Crystal  Symmetry  Method  Splitting between the top two valence bands at the VBM [eV]
PbPo  Fm-3m  r²SCAN  0.72